Simulation summary

We ran r2SCAN+rVV10 on rhombohedral Na2AgInBr6 (R3) and found that its conduction-band effective mass is 0.43 m₀.